* Ag$_3$Ga$_3$Sn (P6$_3$/mmc, no. 194): r2SCAN meta-GGA Re ε$_r$ at 633 nm wavelength -27, imaginary relative permittivity (2nk) at 633 nm 21
* dimagnesium tricarbide (C2/m, no. 12), N$_{C}$ (5-fold site), 1 in every 36 substituted: HSE06 hybrid DFT (remark: doubtful: it includes the strain energy of another functional's geometry) substitution energy 0.0 eV
* AgCa$_2$Ge$_3$ (Fmmm, no. 69): r2SCAN meta-GGA Re ε$_r$ at 633 nm wavelength 16, imaginary relative permittivity (2nk) at 633 nm 15
* C$_2$N$_7$O$_6$Rb (P$\bar{1}$, no. 2): r2SCAN meta-GGA average net Bader charge per Rb atom 0.92 e, average net Bader charge per C atom 0.84 e, average net Bader charge per N atom -0.01 e, average net Bader charge per O atom -0.43 e
* Tutton salt Tl$_2$Cu(SO$_4$)$_2$·6H$_2$O: r2SCAN shifted to the HSE06 gap direct-transition absorption onset at α = 1 × 10⁴ cm⁻¹ 5.30 eV, calculated absorption onset energy minus bandgap 0.97 eV, direct-transition absorption onset at α = 10 × 10⁴ cm⁻¹ 8.39 eV, 589 nm absorption coefficient due to k-conserving transitions 0.00 per μm, ideal solar cell efficiency η (thickness L = 0.5 μm, direct absorption) 0.0 %
* Pt$_7$Rh$_3$ (C2/m, no. 12), (100) face, d$_{slab}$ = 20.6 Å: HISS WF 4.9 eV
* Rb2NiOsO6 (P-3m1): HSE06 hybrid DFT calculated E$_g$ (direct) 1.91 eV, bandgap calculated with spin–orbit coupling (SOC) 1.84 eV
* Pb$_4$SrTe$_5$ (I4/mmm, no. 139): HSE06 hybrid DFT calculated E$_{gap}$ 1.4 eV
* MnNi$_2$Y (R$\bar{3}$m, no. 166): r2SCAN + spin-orbit coupling Ni orbital magnetic moment (spin quantization axis along a) 0.007 μ_B
* BaIn2As2 (P21/m): r2SCAN+rVV10 average net Bader charge per Ba atom 1.35 e, average net Bader charge per In atom 0.50 e, average net Bader charge per As atom -1.18 e
* cadmium metaniobate (C2/m, no. 12): LAK median photon energy hν for optical transitions 7.735 eV
* MgPd$_2$Te (P4/mmm, no. 123): r2SCAN meta-GGA average net Bader charge per Mg atom 1.63 e, average net Bader charge per Pd atom -0.63 e, average net Bader charge per Te atom -0.37 e
* Pt$_4$Rh$_4$Sb (I4/mmm, no. 139): r2SCAN meta-GGA Sb 5p orbital occupancy per atom 3.1, centre of gravity of the occupied Sb 5p states with respect to the Fermi energy -5.64 eV
* ordered Si$_{0.75}$Ge$_{0.25}$C (Amm2, no. 38), external pressure of 6 GPa: GFN1-xTB (tight binding) cell volume per atom 12 Å^3/atom
* CdCrS$_4$Sn (Imma, no. 74): r2SCAN meta-GGA average net Bader charge per Cd atom 0.95 e, average net Bader charge per Cr atom 1.40 e, average net Bader charge per Sn atom 1.43 e, average net Bader charge per S atom -0.95 e
* AgLa$_2$ (I4/mmm, no. 139): r2SCAN meta-GGA La 5d orbital occupancy per atom 2.3, centre of gravity of the occupied La 5d states with respect to the Fermi energy -1.21 eV, La 4f orbital occupancy per atom 0.1, centre of gravity of the occupied La 4f states with respect to the Fermi energy -1.00 eV, Ag 4d orbital occupancy per atom 9.7, centre of gravity of the occupied Ag 4d states with respect to the Fermi energy -5.04 eV
* IGZO (R3m, no. 160), W$_{Ga}$: r2SCAN with HSE06 band edges (remark: further charges may be stable) photoluminescence linewidth at 300 K for recombination of a valence-band hole with the defect in charge state +2 0.68 eV
* At$_2$H$_{12}$Sr$_7$ (P$\bar{6}$, no. 174): r2SCAN meta-GGA energy above the convex hull 30 meV atom⁻¹, density ρ 4.57 g/cc, heat of formation with spin-orbit effects included -0.772 eV/atom
* Ag$_2$Ti (P6/mmm, no. 191): DFT (PBEsol) lowest ω$_{opt}$(Γ) (< 0 if imaginary) 18.16 1/cm
* Sm2CoMnO6 (P21/c): r2SCAN+U effective valence band density of states (300 K) 1.3e+20 cm⁻³, splitting between the top valence band and the next same-spin band 0.00 eV, depth of the opposite-spin valence-band top below the VBM 0.03 eV
* Cd$_2$NaP$_3$Zn$_2$ (R$\bar{3}$m, no. 166): r2SCAN meta-GGA √⟨u_c²⟩ of Na at 298 K 0.131 Å, rms vibrational amplitude of sodium in a direction perpendicular to c at 298 K 0.145 Å, √⟨u_c²⟩ of Cd at 298 K 0.119 Å, rms vibrational amplitude of cadmium in a direction perpendicular to c at 298 K 0.130 Å, √⟨u_c²⟩ of Zn at 298 K 0.139 Å, rms vibrational amplitude of zinc in a direction perpendicular to c at 298 K 0.099 Å
* monolayer PtSTe stacked on monolayer Mo$_{0.75}$W$_{0.25}$Se$_2$: r2SCAN+rVV10 with HSE06 band edges (remark: this method failed a lab check: barrier for holes) valence band discontinuity ΔE$_v$ (positive if higher in Mo$_{0.75}$W$_{0.25}$Se$_2$) -0.485 eV
* Nb5In2 (C2/m), (100) surface, 9.9 Å film: r2SCAN+SOC (remark: doubtful: it includes the strain energy of another functional's geometry) specific surface energy 2.0 J m⁻²
* tripotassium hexafluorogallate (R$\bar{3}$, no. 148): r2SCAN meta-GGA valence-band separation E$_{v1}$ − E$_{v2}$ 0.00 eV